Within PET-MAD-S 1.6 (machine-learned potential), Sn3Ge5 [P-43m] is found to have a unit cell volume of 220.0 Å³ and a number of formula units Z of 1.
HfTaTe4 [P2/m] was studied in rev-vdW-DF2, where its unit cell volume equals 168.4 Å³ and its number of formula units Z equals 1.